DFT results

Formula; Space group; Theory; Theoretical absorption onset relative to the band gap [eV]; Energy at which direct absorption first reaches 10 per micrometre [eV]; Direct optical absorption coefficient α at λ = 589 nm [per μm]; Ideal solar cell efficiency for a 0.5 μm thick absorber with direct absorption only [%]
BaFe2Se3; Pmc21; r2SCAN+rVV10 shifted to the HSE06 gap; 0.01; 2.09; 13; 22.1